[GGA-PBEsol] Sr2Ag, (101) film, about 10 Å thick, with In for the outermost Sr: average nearest-neighbor distance = 3.038 angstrom, thickness between the outermost atoms = 7.136 angstrom, dNN between a substituted site and the rest of the film = 2.797 angstrom